Calculations on InGa2AlS6 [C2/c] with r2SCAN yield a unit cell volume of 815.8 Å³ and a number of formula units Z of 4. Calculations on tetragonal Sn2CdMgSb4 [I-4, no. 82] with r2SCAN yield a unit cell volume of 557.8 Å³ and a number of atoms in the cell of 16. With WC, we obtain for orthorhombic Al4NAs3 [Amm2, no. 38] a unit cell volume (16 atoms) of 311.0 Å³. Calculations on PtTe [R3m] with optB88-vdW yield a unit cell volume (hexagonal axes) of 430.2 Å³, a number of formula units Z of 9 and a volume per atom of 23.90 Å³. With r2SCAN, we obtain for Ti4VPd [C2/m] a unit cell volume of 193.6 Å³ and a number of formula units Z of 2. Calculations on triclinic Cr10WRe [P-1, no. 2] with r2SCAN yield a unit cell volume (12 atoms) of 144.9 Å³. With LDA, we obtain for Cu5Ag [F-43m] a unit cell volume (24 atoms) of 290.7 Å³. With PBE, we obtain for orthorhombic Zr3Ta3Sb2 [Pmm2, no. 25] a unit cell volume of 161.8 Å³, a number of atoms in the cell of 8 and a volume per atom of 20.22 Å³. With r2SCAN, we obtain for tetragonal Zr9Se2 [I41/amd, no. 141] a unit cell volume (88 atoms) of 1951 Å³ and a volume per atom of 22.17 Å³. With PBE, we obtain for trigonal barium antimonate [P-31m, no. 162] a unit cell volume of 146.7 Å³ and a number of formula units Z of 1. With HSE06, we obtain for monoclinic Au9Pt2Ni [C2/m, no. 12] a unit cell volume of 398.0 Å³ and a number of atoms in the cell of 24. With r2SCAN+U, we obtain for Sr2YGaCr2O7 [Ima2] a unit cell volume (52 atoms) of 691.1 Å³ and a volume per atom of 13.29 Å³. With PET-MAD-S 1.6+D3(BJ) (machine-learned potential), we obtain for CsRbH4N2 [Pm] a unit cell volume of 127.2 Å³ and a number of formula units Z of 1. Calculations on tetragonal Ga2InB2As5 [I-4m2, no. 119] with LAK yield a unit cell volume of 414.5 Å³ and a number of formula units Z of 2. Calculations on monoclinic WNb3Ta2 [Cm, no. 8] with optPBE-vdW yield a unit cell volume of 214.3 Å³ and a number of atoms in the cell of 12. Calculations on tetragonal Ru2MoTi3 [P4/mmm, no. 123] with r2SCAN+SOC yield a unit cell volume of 89.10 Å³, a number of formula units Z of 1 and a volume per atom of 14.85 Å³.